## Tl2Cu2PuSe4 (C2/m)
r2SCAN+rVV10 results
E above hull: 0.0 meV per atom
atomization energy per atom: 3.86 eV atom⁻¹
Fermi-level density of states: 0.34 per eV per atom
bare Sommerfeld coefficient: 7.29 mJ/(mol K²)
ρ: 8.31 g/cm³
spin-orbit-corrected formation energy per atom: -0.782 eV atom⁻¹

## Y3Pd4Sn (No. 6)
r2SCAN meta-GGA results
E above hull: 86 meV per atom
atomization energy per atom: 4.87 eV atom⁻¹
Fermi-level density of states: 0.52 per eV per atom
bare Sommerfeld coefficient: 9.92 mJ/(mol K²)
ρ: 7.97 g/cm³
spin-orbit-corrected formation energy per atom: -0.863 eV atom⁻¹

## Pd7Bi2 (P42/mnm)
r2SCAN meta-GGA results
E above hull: 3 meV per atom
atomization energy per atom: 3.92 eV atom⁻¹
Fermi-level density of states: 0.50 per eV per atom
bare Sommerfeld coefficient: 10.62 mJ/(mol K²)
ρ: 12.63 g/cm³
spin-orbit-corrected formation energy per atom: -0.168 eV atom⁻¹

## Sr2CaGa (P4/mmm)
r2SCAN meta-GGA results
E above hull: 66 meV per atom
atomization energy per atom: 2.34 eV atom⁻¹
Fermi-level density of states: 0.76 per eV per atom
bare Sommerfeld coefficient: 7.16 mJ/(mol K²)
ρ: 3.05 g/cm³

## MoNiB (No. 62)
r2SCAN meta-GGA results
E above hull: 15 meV per atom
atomization energy per atom: 5.90 eV atom⁻¹
Fermi-level density of states: 0.59 per eV per atom
bare Sommerfeld coefficient: 4.20 mJ/(mol K²)
ρ: 8.98 g/cm³

## NaCl-type protactinium carbide (PaC)
r2SCAN meta-GGA results
E above hull: 0.0 meV per atom
atomization energy per atom: 7.57 eV atom⁻¹
Fermi-level density of states: 0.77 per eV per atom
bare Sommerfeld coefficient: 3.64 mJ/(mol K²)
ρ: 12.27 g/cm³
spin-orbit-corrected formation energy per atom: -0.623 eV atom⁻¹

## CaLaMg17 (No. 160)
r2SCAN meta-GGA results
E above hull: 8 meV per atom
atomization energy per atom: 1.91 eV atom⁻¹
Fermi-level density of states: 0.42 per eV per atom
bare Sommerfeld coefficient: 19.0 mJ/(mol K²)
ρ: 2.08 g/cm³

## Co5Pd (C2/m)
r2SCAN meta-GGA results
E above hull: 68 meV per atom
atomization energy per atom: 4.56 eV atom⁻¹
Fermi-level density of states: 0.78 per eV per atom
bare Sommerfeld coefficient: 11.04 mJ/(mol K²)
ρ: 9.58 g/cm³

## MoRhPt6 (No. 12)
r2SCAN meta-GGA results
E above hull: 22 meV per atom
atomization energy per atom: 5.84 eV atom⁻¹
Fermi-level density of states: 0.78 per eV per atom
bare Sommerfeld coefficient: 14.72 mJ/(mol K²)
ρ: 18.92 g/cm³
spin-orbit-corrected formation energy per atom: -0.187 eV atom⁻¹

## Sr3Rh3Sn (No. 63)
r2SCAN meta-GGA results
E above hull: 16 meV per atom
atomization energy per atom: 4.04 eV atom⁻¹
Fermi-level density of states: 0.55 per eV per atom
bare Sommerfeld coefficient: 9.10 mJ/(mol K²)
ρ: 6.55 g/cm³
spin-orbit-corrected formation energy per atom: -0.467 eV atom⁻¹

## Hf4FePd (P4/mcc)
r2SCAN meta-GGA results
E above hull: 81 meV per atom
atomization energy per atom: 5.94 eV atom⁻¹
Fermi-level density of states: 1.03 per eV per atom
bare Sommerfeld coefficient: 14.58 mJ/(mol K²)
ρ: 12.82 g/cm³
spin-orbit-corrected formation energy per atom: -0.245 eV atom⁻¹

## Hf6MnAl2 (P-62m)
r2SCAN meta-GGA results
E above hull: 36 meV per atom
atomization energy per atom: 5.63 eV atom⁻¹
Fermi-level density of states: 0.90 per eV per atom
bare Sommerfeld coefficient: 19.17 mJ/(mol K²)
ρ: 11.01 g/cm³
spin-orbit-corrected formation energy per atom: -0.232 eV atom⁻¹